First-principles data

W2N in P6_3/mmc by r²SCAN → highest mode slope 3.3 cm-1/GPa, highest mode Gruneisen parameter 2.12, least Gruneisen parameter of modes from 50 cm-1 1.44, bulk modulus 373 GPa
L12 MnPt3 in Pm-3m by r²SCAN → highest mode slope 2.3 cm-1/GPa, highest mode Gruneisen parameter 2.53, least Gruneisen parameter of modes from 50 cm-1 2.5, bulk modulus 227 GPa
K2Pd3S4 in Fddd by r²SCAN → highest mode slope 5.4 cm-1/GPa, highest mode Gruneisen parameter 0.38, least Gruneisen parameter of modes from 50 cm-1 0.0, bulk modulus 25 GPa
Li9NS3 in Pm-3m by r²SCAN → highest mode slope 10.5 cm-1/GPa, highest mode Gruneisen parameter 0.89, least Gruneisen parameter of modes from 50 cm-1 0.7, bulk modulus 50 GPa